DFT results

Q: What does DFT-PBEsol give for Au2Nb2Ta3Hf (I4mm)?
A: The conventional cell volume is 284.3 Å³ and the number of atoms in the cell is 16.